Simulation summary

rigid-ion Morse (force field) run on ZnCaBa2O4 (Cmmm, No. 65) finished: unit cell volume (16 atoms) = 277.7 Å³
DFT (PBEsol) run on YF3 (P-3m1, No. 164) (remark: doubtful) finished: volume of the unit cell (Z = 1) = 57.53 Å³
DFT (r2SCAN) run on In4Cu (I4/mmm, No. 139) finished: volume of the unit cell (10 atoms) = 225.5 Å³, volume per atom = 22.55 Å³
DFT (r2SCAN) run on MgHgSe2 (Cm) finished: unit-cell volume = 223.0 Å³, number of formula units Z = 2
SCAN run on Al2LiB6 (P6/mmm, No. 191) finished: cell volume = 74.52 Å³, number of atoms in the cell = 9, volume per atom = 8.280 Å³
SevenNet-0 (machine-learned potential) run on ZnCd3Te4 (P-43m, No. 215) finished: volume of the unit cell = 276.9 Å³, number of atoms in the cell = 8
DFT (LDA) run on cubic TiPbO3 (Pm-3m, No. 221) finished: conventional cell volume = 58.59 Å³, number of formula units Z = 1
DFT (r2SCAN) run on SrNi2As2 (P4/nmm) finished: conventional cell volume = 172.0 Å³, number of formula units Z = 2
hybrid DFT (HSE06) run on HgAu2GeTe4 (I-42m, No. 121) finished: unit-cell volume (16 atoms) = 505.3 Å³
vdW-DF3-opt1 run on AlInN2 (Pmc21) finished: unit cell volume = 102.9 Å³, number of formula units Z = 2
MACE-MPA-0 (machine-learned potential) run on Bi2YO4Cl (P4/mmm, No. 123) finished: volume of the unit cell (8 atoms) = 138.9 Å³, volume per atom = 17.36 Å³
GFN1-xTB (tight binding) run on Al3InP4 (Pm, No. 6) finished: unit cell volume = 181.5 Å³, number of formula units Z = 1
PET-OMat-S (machine-learned potential) run on ZrCo2Sc (Fm-3m, No. 225) finished: unit-cell volume = 252.7 Å³, number of atoms in the cell = 16, volume per atom = 15.79 Å³
DFT (PBEsol) run on Y2C2S (C2/m, No. 12) finished: unit cell volume (10 atoms) = 163.3 Å³
DFT (r2SCAN) run on AcCmTl2Po4 (I-4m2, No. 119) finished: conventional cell volume (16 atoms) = 636.8 Å³
MACE-MPA-0 (machine-learned potential) run on AgRuY2C (P4/mmm, No. 123) finished: cell volume V (5 atoms) = 99.00 Å³
DFT (LDA) run on GeSe (P63/mmc, No. 194) finished: unit-cell volume = 88.37 Å³, number of formula units Z = 2, volume per atom = 22.09 Å³
mBEEF run on BiSnAg6 (P4/mmm, No. 123) finished: cell volume V = 156.1 Å³, number of formula units Z = 1
PBEsol+SOC run on TlAt (Fm-3m) finished: unit cell volume (8 atoms) = 336.4 Å³
DFT (r2SCAN) run on Mo2ZrSiC4 (P3m1, No. 156) finished: volume of the conventional unit cell = 103.2 Å³, number of formula units Z = 1
PET-OMat-S (machine-learned potential) run on NbAgN2 (R-3m, No. 166) finished: unit cell volume (hexagonal axes, 12 atoms) = 153.6 Å³
DFT (r2SCAN) run on Sn2Sc (I41/amd, No. 141) finished: volume of the unit cell = 564.5 Å³, number of formula units Z = 8, volume per atom = 23.52 Å³
vdW-DF3-opt1 run on Pt5GaP (P4/mmm) finished: volume of the unit cell (7 atoms) = 105.5 Å³, volume per atom = 15.06 Å³
SevenNet-0 (machine-learned potential) run on AgZn (Fd-3m, No. 227) finished: cell volume = 530.2 Å³, number of atoms in the cell = 32
DFT (r2SCAN) run on VSc6B8N3 (P-3m1, No. 164) finished: unit-cell volume (18 atoms) = 180.7 Å³
DFT (PBEsol) run on LaLu2Ni4Zn2 (C2/m) finished: unit cell volume = 307.3 Å³, number of atoms in the cell = 18
DFT (r2SCAN) run on Hf3ScC2Te2 (P3m1, No. 156) finished: conventional cell volume (Z = 1) = 141.3 Å³, volume per atom = 17.66 Å³
BLYP run on RuBaAsO6 (P312, No. 149) (remark: not the ground state) finished: volume of the unit cell (Z = 1) = 140.3 Å³
r²SCAN+rVV10 run on Th2BiAsN2 (P-4m2, No. 115) finished: unit cell volume (6 atoms) = 136.1 Å³, volume per atom = 22.68 Å³
r²SCAN+rVV10 run on MgGe2Bi2 (P3m1, No. 156) finished: cell volume V (80 atoms) = 2218 Å³
DFT (r2SCAN) run on SrTeF6 (Fdd2, No. 43) finished: cell volume = 1988 Å³, number of formula units Z = 16
DFT (PBEsol) run on HgPb4S3Se2 (I4/mmm) finished: cell volume V (Z = 2) = 521.0 Å³